At the r2SCAN+rVV10 level, CdGa2GeN4 [Pmn2_1] shows a unit cell volume of 193.9 Å³ and a number of atoms in the cell of 16. At the r2SCAN meta-GGA level, Cu6MnHfSb6F42 [R-3] shows a cell volume (hexagonal axes) of 2555 Å³ and a number of formula units Z of 3.